| formula | space group | case | method | remark | result | measured |
|---|---|---|---|---|---|---|
| rhombohedral BaTiO3 | R3m | - | at 0 K, r2SCAN | - | largest clamped electro-optic coefficient 26.95 pm/V; maximum clamped electro-optic figure of merit n³r 310.6 pm/V; n³r^S/ε in the optimum orientation (ε ∥ applied field) 11.30 pm/V | - |
| Al₂ScN₃ | P3m1 | ε_[0001] = +2%, uniaxial | DFT (PBE) | doubtful | directionally averaged hole effective mass (harmonic mean) 1.030 m0 | - |
| paramelaconite (Cu₄O₃) | - | - | r2SCAN+rVV10 | - | mass per unit volume 6.13 g/cm^3; formation energy with respect to competing phases 16 meV atom⁻¹; atomisation energy per atom 4.24 eV per atom | density = 6.04 g/cm³ (paramelaconite, tetragonal) |
| Cs3KI4 | Pm-3m | - | PBEsol+D3 | - | computed band gap 3.68 eV | - |
| Pb₃IBrF₄ | I4mm | - | r2SCAN+rVV10 | - | min. optical phonon freq. (Γ point) 30 cm⁻¹; highest zone-centre vibrational frequency including the LO shift 340 cm⁻¹; minimum eigenvalue of the static dielectric tensor 16.19 | - |
| Mn5Al8 | I4/mmm | - | DFT (r2SCAN) | - | E_form -0.18 eV per atom | Mn5Al8 (R3m): formation enthalpy = -40.8 kcal/mol (298 K) |
| Th₂GeS | P4/nmm | - | DFT (PBE) | - | average volume per atom 25.9 Å^3/atom | - |
| ReO3-type MoO₃ | Pm-3m | non-spin-polarized | r2SCAN+rVV10 | - | mass per unit volume 4.41 g/cm^3; atomisation energy per atom 5.61 eV per atom | MoO3 (Pnma): density = 4.7 g/cm³ (298 K); MoO3 (orthorhombic, Pnma): cohesive energy = 2136 kJ/mol (atomization energy at 0 K) |